When orthorhombic PbZrO$_3$(100) covered by orthorhombic AgCuS(010) is calculated with r²SCAN+rVV10 with HSE06 band edges, the band offset VBM(AgCuS) − VBM(PbZrO$_3$) is 0.48 eV and the band offset CBM(AgCuS) − CBM(PbZrO$_3$) is -1.92 eV.